DFT results

[DFT-r2SCAN] Al₄NAs₃ (Amm2): unit cell volume = 306.7 Å³, number of formula units Z = 2
[DFT-r2SCAN] HfCuGeAs (P4/nmm): unit cell volume (Z = 2) = 130.8 Å³
[MACE-MPA-0 (machine-learned potential)] KFe₂Hg₉ (P6/mmm): unit cell volume (Z = 1) = 314.2 Å³
[vdW-DF-C09] MgZnSe₂ (R3̄m): unit cell volume (hexagonal axes) = 234.4 Å³, number of formula units Z = 3
[PBE+D3(BJ)] MoSTe (R3m): unit cell volume (hexagonal axes, Z = 3) = 181.2 Å³
[DFT-HSE06] Cu₃Te₆BrCl₂ (P1): unit cell volume (12 atoms) = 324.7 Å³
[DFT-r2SCAN] Al (Fm3̄m): unit cell volume = 63.64 Å³, number of atoms in the cell = 4, volume per atom = 15.91 Å³
[DFT-r2SCAN] Ti2TaAl3 (P2/m): unit cell volume (Z = 1) = 96.92 Å³
[DFT-r2SCAN] Cu₃PSSe₃ (Cm): unit cell volume = 313.1 Å³, number of atoms in the cell = 16, volume per atom = 19.57 Å³
[SCAN] TaNbC₂ (P6̄): unit cell volume = 147.3 Å³, number of formula units Z = 3
[DFT (LDA)] TaWS₂Se₂ (P3m1): unit cell volume (Z = 1) = 112.9 Å³
[DFT-r2SCAN] AgP₄Br (P2₁): unit cell volume (12 atoms) = 276.1 Å³
[revPBE+D3(BJ)] SeS₂ (C2): unit cell volume = 132.4 Å³, number of atoms in the cell = 6
[SevenNet-0 (machine-learned potential)] CdCu₃S₄ (P3m1): unit cell volume (16 atoms) = 310.5 Å³
[DFT-PBEsol] orthorhombic Ag2SO4 (Fddd): unit cell volume (56 atoms) = 754.6 Å³
[r2SCAN+U] MgSi(BO₃)₂ (R3̄): unit cell volume (hexagonal axes, 30 atoms) = 245.7 Å³, volume per atom = 8.190 Å³
[PET-OMAD-S (machine-learned potential)] CaLaSe₂ (P4/mmm): unit cell volume (Z = 1) = 105.6 Å³
[PET-OMAD-S (machine-learned potential)] Sc₅InN₆ (P3̄m1): unit cell volume (Z = 1) = 136.6 Å³
[DFT-r2SCAN] AgZnAl₁₄ (Amm2): unit cell volume = 511.7 Å³, number of formula units Z = 2
[HSE06+D3] CsAgCl₃ (I4/mmm): unit cell volume (Z = 4) = 554.2 Å³, volume per atom = 27.71 Å³
[vdW-DF2] ZrSn₂PtSe₈ (P2/m): unit cell volume = 343.9 Å³, number of atoms in the cell = 12
[r2SCAN+rVV10] Na4ClF5 (R-3m): unit cell volume (hexagonal axes) = 400.8 Å³, number of atoms in the cell = 30
[DFT-r2SCAN] NaLiTe (P4/nmm): unit cell volume = 150.1 Å³, number of atoms in the cell = 6, volume per atom = 25.01 Å³
[SevenNet-l3i5 (machine-learned potential)] Cu₃AuS₂ (R32): unit cell volume (hexagonal axes) = 355.2 Å³, number of atoms in the cell = 18